DFT results

formula	symmetry	method	resistivity times mean free path along worst axis [×10⁻¹⁶ Ω m²]
Ti3CuGa2	No. 65	DFT-r2SCAN	25.2
LaPd8	No. 139	DFT-r2SCAN	13.2